Formula, Space group, System, Method, Cleavage energy [J/m2]
beta-InSe, -, "two-dimensional structure, 1 layer", r2SCAN+D3(BJ), 0.25
ScOBr, "Pmmn, orthorhombic", "two-dimensional structure, 1 layer", r2SCAN+D3(BJ)-ATM, 0.19
ZrICl, "C2/m, monoclinic", "two-dimensional structure, 1 layer", r2SCAN+D3(BJ), 0.29
TiSn3S3Se5, "Pm, monoclinic", "two-dimensional structure, 2 layers", rVV10, 0.40
ordered HfS0.2Se1.8, "Cm, monoclinic", "two-dimensional structure, 1 layer", r2SCAN+D3(BJ), 0.34
AgP2BiSe6, "R-3, rhombohedral", "two-dimensional structure, 1 layer", r2SCAN+D3(BJ), 0.29
La2GeI2, P-3m1, "sheet, 1 layer", r2SCAN+rVV10, 0.20
Li2PdI6, "P-31m, trigonal", "two-dimensional structure, 1 layer", r2SCAN+D3(BJ), 0.19
Cu2Sb2S5, C2/m, "sheet, 1 layer", r2SCAN+D3(BJ), 0.37
ordered W0.5Mo0.5S2, "Cm, monoclinic", "two-dimensional structure, 1 layer", DFT-LDA, 0.33
Nb2MoSe6, "C2/m, monoclinic", "two-dimensional structure, 2 layers", r2SCAN+D3(BJ), 0.47
ordered HfS0.5Se1.5, "P2_1/m, monoclinic", "two-dimensional structure, 1 layer", MACE-MPA-0+D3(BJ) (machine-learned potential), 0.44
PtNb2Te6, "C2/m, monoclinic", "two-dimensional structure, 1 layer", rVV10, 0.47
HgPtCl6, C2/m, "sheet, 3 layers", r2SCAN+D3(BJ), 0.26
MnGeS4, "C2/m, monoclinic", "two-dimensional structure, 1 layer", r2SCAN+rVV10, 0.30
WSTe, "Pm, monoclinic", "two-dimensional structure, 2 layers", r2SCAN+D3(BJ), 0.47
ThNI, "P4/nmm, tetragonal", "two-dimensional structure, 2 layers", r2SCAN+D3(BJ), 0.29
Sn2WMo2S10, "Cm, monoclinic", "two-dimensional structure, 2 layers", rVV10, 0.44
CoSBr, "C2/m, monoclinic", "two-dimensional structure, 1 layer", DFT-LDA, 0.29
GeSSe, "Pmm2, orthorhombic", "two-dimensional structure, 1 layer", rVV10, 0.34
YFBr2, Immm, "sheet, 1 layer", rVV10, 0.23
NbFeS5, P21/m, "sheet, 1 layer", rVV10, 0.45
Nb2RhS6, C2/m, "sheet, 1 layer", r2SCAN+D3(BJ), 0.45
SbSeCl, "C2/m, monoclinic", "two-dimensional structure, 4 layers", HSE06+D3, 0.20